DFT results

With r2SCAN, we obtain for monoclinic MoGeAs (C2/m, no. 12) a calculated bandgap energy of 0.00 eV.

Calculations on triclinic HgC4F6 (P-1, no. 2) with HSE06 yield a calculated bandgap energy of 4.98 eV.

Calculations on monoclinic Ba2GeSe4 (P21/m, no. 11) with GW (G₀W₀@r²SCAN) yield a calculated bandgap energy of 2.94 eV.

Calculations on tetragonal Ti4Ta4Se3S (I4mm, no. 107) with r2SCAN yield a calculated bandgap energy of 0.00 eV.

Calculations on monoclinic Rb2PrSbSe4 (P21/m, no. 11) with HSE06 (remark: 4f levels left out) yield a calculated bandgap energy of 1.26 eV.

With PBEsol, we obtain for monoclinic SnGe2SeTe2 (Cm, no. 8) a calculated bandgap energy of 0.17 eV.

With HSE06, we obtain for tetragonal Sr3RhTi2O9 (P4/mmm, no. 123) a calculated bandgap energy of 0.00 eV.

Calculations on tetragonal TaNO (I41md, no. 109) ((001)-plane biaxial strain: -4.5%) with MS0 yield a calculated bandgap energy of 2.25 eV. Measurements on TaNO (phase not stated) find a band gap of 2.4 eV (n-type).

Calculations on trigonal SiC (P3m1, no. 156) ((11-20)-plane biaxial strain: +2%) with optB88-vdW yield a calculated bandgap energy of 1.72 eV. In the lab, unstrained SiC (3C) shows a band gap of 2.3 eV (indirect; same value listed for 0 K and room temperature).

Calculations on MgCd4S5 (I-4) with DD-RSH-CAM with spin-orbit coupling yield a calculated bandgap energy of 3.24 eV.

Calculations on cubic Cd3MnSe4 (P-43m, no. 215) with HSE06 yield a calculated bandgap energy of 1.85 eV.

With PBEsol, we obtain for cubic Pd7Te (Fm-3m, no. 225) a calculated bandgap energy of 0.00 eV.

Calculations on tetragonal ZrRu5Si4 (P4/mmm, no. 123) with HISS yield a calculated bandgap energy of 0.00 eV.

With r2SCAN, we obtain for tetragonal Mn7Pd9 (I4/mmm, no. 139) (external pressure of 12 GPa) (remark: not the ground state) a calculated bandgap energy of 0.00 eV.

Calculations on CaGaH5 (P21) with PBEsol yield a calculated bandgap energy of 2.05 eV.

With r2SCAN, we obtain for tetragonal K2HgSnTe4 (I-4, no. 82) a calculated bandgap energy of 1.14 eV.

With DD-r²SCANH with spin-orbit coupling, we obtain for Sr6ScAl(BO3)6 (R-3) a calculated bandgap energy of 8.86 eV.

With HSE06, we obtain for rhombohedral K5HF4 (R-3m, no. 166) a calculated bandgap energy of 4.64 eV.

With HSE06, we obtain for rhombohedral InAlS3 (R3c, no. 161) (-3% strain applied along the [0001] axis) a calculated bandgap energy of 2.68 eV.

With HSE06, we obtain for rhombohedral KBiSTe (R3m, no. 160) (R3m ordered phase, 50% dissimilar pairs) a calculated bandgap energy of 1.87 eV.

With HSE06, we obtain for triclinic BiTiO4 (P-1, no. 2) a calculated bandgap energy of 1.97 eV.

With DD-PBE0, we obtain for C2BrNO (P-1) (at 3 GPa) a calculated bandgap energy of 5.43 eV.

With HSE06, we obtain for rhombohedral NaYSSe (R3m, no. 160) a calculated bandgap energy of 2.91 eV.

With HSE06, we obtain for SrY2Te4 (Pnma) a calculated bandgap energy of 1.45 eV.